DFT results

We ran r²SCAN on La4Al2O9 (No. 14) and found that its E_form is -3.62 eV/atom.
We ran r2SCAN+rVV10 on Th2ReTe (No. 166) and found that its E_form is -0.51 eV/atom.